Simulation summary

| crystal | space group | method | result |
|---|---|---|---|
| S2 Ti1 | P-3m1 | vdW-DF-cx | unit cell volume 55.51 Å³; number of formula units Z 1 |
| Bi2 Hf2 Si3 | Cmcm | r2SCAN+rVV10 | unit cell volume (Z = 20) 2877 Å³ |
| Ca1 Ir1 La2 Mg1 | P4/mmm | r2SCAN meta-GGA | unit cell volume (5 atoms) 166.5 Å³; volume per atom 33.30 Å³ |
| Ta4Au | Fmmm | HSE06 hybrid DFT | unit cell volume (20 atoms) 357.2 Å³ |